Calculated properties

crystal & space group & functional & remark & result \\
\hline
Fe$_2$CoGa & Fm-3m & DFT-PBEsol & - & total spin moment 5.60 μB/formula unit \\
NaCrSe$_2$ & R-3m & hybrid DFT (HSE06) & - & net moment per formula unit 3.0 μB \\
Fe3Pd2Ni & Imma & DFT (r2SCAN) & another spin order may be lower & magnetic moment 10.52 μB/formula unit \\
Ca9Ge3O2 & P-3m1 & DFT (r2SCAN) & - & magnetic moment 0.00 μB/formula unit \\
Li$_4$CrO$_5$ & C2/c & DFT (r2SCAN) & - & total spin moment per formula unit 0.00 μB \\
NiSi & P6/mmm & DFT (r2SCAN) & the magnetic order is undecided & magnetic moment per formula unit 0.1 μB \\
TiOF & P4/mmm & DFT (r2SCAN) & - & total magnetic moment 0.00 μB per formula unit \\
Fe$_2$PtPd & Cmmm & DFT-PBEsol & - & total magnetic moment per formula unit 6.44 μB \\
Ni3Pt5O12 & Immm & r2SCAN+U & - & total spin moment per formula unit 0.00 μB \\
Co$_{10}$SiGe & C2/m & hybrid DFT (HSE06) & another spin order may be lower & net magnetic moment 18.02 μB per formula unit \\
YFe$_2$Ge$_2$ & I4/mmm & rMS-RPBEl & doubtful: it relaxed to a cell whose proportions differ from the given one's by over 8% & total spin moment 5.02 μB per formula unit \\
SnTe & Cmc2$_1$ & r2SCAN+rVV10 & - & magnetic moment per formula unit 0.00 μB \\
Cd$_2$FeNiO$_5$ & Ima2 & PBE+U & another spin order may be lower & total magnetic moment per formula unit 4.00 μB \\
AgBiSnSe3 & R3m & HSEsol & - & magnetic moment 0.00 μB per formula unit \\
Tl$_2$Hg$_3$Te$_4$ & C2/c & r2SCAN+rVV10 & - & net magnetic moment 0.00 μB per formula unit \\
Li$_6$Al$_2$Si & P-3m1 & DFT-PBEsol & - & magnetic moment 0.00 μB/formula unit \\
UAgGa & P6$_3$/mmc & PBEsol+D3(BJ)-ATM & another spin order may be lower & net magnetic moment 2.70 μB per formula unit \\
CoInTeO5 & P-1 & r2SCAN+U+rVV10 & - & net magnetic moment 0.00 μB/formula unit \\
SrHF & P4/nmm & DFT (r2SCAN) & - & net moment 0.00 μB/formula unit \\
Rb$_2$CoMnO$_4$ & I-4 & r2SCAN+U & - & magnetic moment 0.00 μB per formula unit \\
NaNi$_2$SnTe$_2$ & P6$_3$/mmc & DFT (r2SCAN) & the magnetic order is undecided & net moment per formula unit 0.00 μB \\
GdAl2 & Fd-3m & DFT (LDA) & - & net moment per formula unit 7.34 μB \\
Np$_4$AsP$_3$ & Im-3m & OFR2 & another spin order may be lower & total spin moment 15.37 μB/formula unit \\
Ti$_2$B & R-3m & DFT (r2SCAN) & - & magnetic moment 0.00 μB per formula unit \\
ZrTi$_2$Ni & Cmcm & DFT (r2SCAN) & - & total spin moment 0.00 μB/formula unit \\
K$_3$BAs$_2$ & Immm & DFT (r2SCAN) & - & net moment m per formula unit 0.00 μB \\
Y$_4$Sc$_5$Zr$_2$Rh$_9$B$_{16}$ & R-3m & DFT (r2SCAN) & - & total spin moment 0.00 μB/formula unit \\
Ca4YScN4 & P3m1 & DFT (r2SCAN) & - & total spin moment per formula unit 0.00 μB \\
Tl$_3$IO$_6$ & R3 & DFT (r2SCAN) & - & total magnetic moment 0.00 μB per formula unit \\
KNaTlBi & P4/nmm & DFT (r2SCAN) & - & magnetic moment 0.00 μB/formula unit \\
RbBaBiSnTe4Se & Cmc21 & r2SCAN+rVV10 & - & total magnetic moment 0.00 μB per formula unit \\
kesterite Cu$_2$MnGeS$_4$ & - & DFT (r2SCAN) & - & magnetic moment 0.00 μB/formula unit \\